DFT results

Task: estimate the r²SCAN+rVV10 result for Sb(0001) on Ga2O3(100) (β-gallia structure).
Answer: interfacial separation 3.20 Å

Q: What does r²SCAN+rVV10 give for the Ag(001)/rutile-structured SnO2(100) interface?
A: The interfacial separation is 1.97 Å.

Q: What does r²SCAN+rVV10 give for the Ni(001)/ZrO2(−111) (baddeleyite type) interface?
A: The interfacial separation is 1.48 Å.

Task: estimate the r²SCAN+rVV10 result for the Ti(0001)/Hf-terminated orthorhombic perovskite-structured SrHfO3(010) interface.
Answer: interfacial separation 1.32 Å

Q: What does r²SCAN+rVV10 give for the TiN(001)/Al2O3(100) (β-gallia type) interface?
A: The interfacial separation is 2.91 Å.

Q: What does r²SCAN+rVV10 give for the Sb(0001)/orthorhombic perovskite-structured CaZrO3(001) interface?
A: The interfacial separation is 2.75 Å.

Q: What does r²SCAN+rVV10 give for the Rh(001)/HfO2(001) (baddeleyite type) interface?
A: The interfacial separation is 1.60 Å.

Q: What does r²SCAN+rVV10 give for the Ru(0001)/TiSi2(111) (C49 type) interface?
A: The interfacial separation is 1.66 Å.

Q: What does r²SCAN+rVV10 give for the Mg(0001)/rock salt-structured LiF(110) interface?
A: The interfacial separation is 2.48 Å.

Task: estimate the r²SCAN+rVV10 result for Sn(100) on TiO2(100) (rutile structure).
Answer: interfacial separation 2.51 Å

Q: What does r²SCAN+rVV10 give for the Os(0001)/rock salt-structured KCl(001) interface?
A: The interfacial separation is 2.59 Å.

Q: What does r²SCAN+rVV10 give for the Au(111)/ζ-Fe2N-structured Mo2C(101) interface?
A: The interfacial separation is 1.95 Å.

Task: estimate the r²SCAN+rVV10 result for the Pt(111)/C(111) (diamond type) interface.
Answer: interfacial separation 1.98 Å

Q: What does r²SCAN+rVV10 give for Be(0001) on Ta-ended Ta2N(0001) (ε-Fe2N structure)?
A: The interfacial separation is 1.91 Å.

Task: estimate the r²SCAN+rVV10 result for the Zn(0001)/spinel-structured MgGa2O4(001) interface.
Answer: interfacial separation 2.66 Å

Task: estimate the r²SCAN+rVV10 result for the Be(0001)/wurtzite-structured AlN(10−10) interface.
Answer: interfacial separation 2.13 Å

Task: estimate the r²SCAN+rVV10 result for the Ti(0001)/SiC(10−10) (4H type) interface.
Answer: interfacial separation 1.47 Å

Task: estimate the r²SCAN+rVV10 result for the Rh(001)/Ca-terminated orthorhombic perovskite-structured CaZrO3(010) interface.
Answer: interfacial separation 2.29 Å

Q: What does r²SCAN+rVV10 give for the Cu(001)/rock salt-structured CaO(001) interface?
A: The interfacial separation is 2.50 Å.

Task: estimate the r²SCAN+rVV10 result for CuAu(101) on In2O3(0001) (corundum structure).
Answer: interfacial separation 2.06 Å

Task: estimate the r²SCAN+rVV10 result for the GeS monolayer/TaN(100) interface (remark: the sheet didn't stay whole).
Answer: interfacial spacing 2.65 Å, work function Φ of the contact 3.135 eV and change in E_vac after adding the 2D layer 0.810 eV

Task: estimate the r²SCAN+rVV10 result for the TiN(001)/SiC(11−20) (4H type) interface.
Answer: interfacial separation 2.07 Å

Q: What does r²SCAN+rVV10 give for Pd(111) on NbN(110) (rock salt structure)?
A: The interfacial separation is 2.03 Å.

Q: What does r²SCAN+rVV10 give for the Cr(110)/Ca-terminated orthorhombic perovskite-structured CaTiO3(010) interface?
A: The interfacial separation is 1.22 Å.

Task: estimate the r²SCAN+rVV10 result for Os(0001) on Al2O3(100) (β-gallia structure).
Answer: interfacial separation 2.38 Å

Task: estimate the r²SCAN+rVV10 result for the Ag(001)/zinc blende-structured BP(110) interface.
Answer: interfacial separation 2.07 Å

Q: What does r²SCAN+rVV10 give for the Au(001)/ZrO2(110) (polar orthorhombic hafnia type) interface?
A: The interfacial separation is 2.32 Å.

Task: estimate the r²SCAN+rVV10 result for the Pd(111)/C(110) (diamond type) interface.
Answer: interfacial separation 1.85 Å